DFT results

Compound, Symmetry, Method, Result
monoclinic ordered HfTe0.25Se0.75, C2, PBEsol, unit-cell volume 317.8 Å³; number of atoms in the cell 16
tetragonal zirconium(IV) silicate (ZrSiO4), I-4m2, PET-OMat-S+D3(BJ) (machine-learned potential), unit cell volume (12 atoms) 138.1 Å³; volume per atom 11.51 Å³
LiCu2SbS4, I-42m, N12, unit-cell volume (16 atoms) 315.1 Å³
tetragonal ZnPbP2, I-42d, PET-OMat-S+D3(BJ) (machine-learned potential), cell volume V (Z = 4) 377.4 Å³; volume per atom 23.59 Å³
LiW3Si6, P4/nmm, r2SCAN+rVV10, conventional cell volume (Z = 2) 273.2 Å³; volume per atom 13.66 Å³
monoclinic MnVS3, P2_1/m, r²SCAN, conventional cell volume (10 atoms) 175.7 Å³
tetragonal CoAl8, I4/mmm, PBEsol, unit cell volume (18 atoms) 269.1 Å³; volume per atom 14.95 Å³
orthorhombic KAg11V4O16, Pbca, r2SCANh, conventional cell volume 1846 Å³; number of formula units Z 4
Cs2SnF6, P-3m1, SevenNet-l3i5 (machine-learned potential), unit cell volume (9 atoms) 185.0 Å³
tetragonal CaPbTi2O6, P4/mmm, PET-MAD-S 1.6 (machine-learned potential), unit cell volume 117.8 Å³; number of formula units Z 1
orthorhombic LaAs3O9, C222_1, r²SCAN, conventional cell volume 809.6 Å³; number of atoms in the cell 52
monoclinic AuHf18Sn5O48, P2, r²SCAN, cell volume (144 atoms) 1752 Å³
trigonal Co2AlSi2, P3m1, r²SCAN, volume of the unit cell 60.15 Å³; number of atoms in the cell 5
monoclinic KCuVF7, C2/c, r2SCAN+U, unit cell volume 607.6 Å³; number of atoms in the cell 40
LiAgGeF6, P-31c, r²SCAN, unit cell volume (Z = 2) 233.5 Å³
SrCaZr2O6, Imm2, r²SCAN, unit cell volume 271.1 Å³; number of formula units Z 2
orthorhombic RaAg2SnS4, I222, r²SCAN, cell volume V 423.0 Å³; number of atoms in the cell 16; volume per atom 26.44 Å³
orthorhombic GdSeI, Pmmn, r2SCAN+rVV10, cell volume V 215.6 Å³; number of atoms in the cell 6
rhombohedral Pb2ZnSnS4, R-3m, HSE06, "unit cell volume (hexagonal axes, Z = 3) 559.0 Å³"
BeSnP2, I-42d, SevenNet-0 (machine-learned potential), volume of the conventional unit cell (16 atoms) 320.8 Å³
triclinic Ag2InScSe3S, P1, LDA, volume of the unit cell (8 atoms) 196.7 Å³; volume per atom 24.59 Å³
rhombohedral Y2InAl2N5, R3m, PBEsol, "unit cell volume (hexagonal axes, 30 atoms) 347.4 Å³"
monoclinic Mn4Al5, C2/m, r²SCAN, unit cell volume 252.2 Å³; number of atoms in the cell 18
orthorhombic Sr2NiGe2Si, Fddd, PBE, unit cell volume (96 atoms) 2251 Å³; volume per atom 23.45 Å³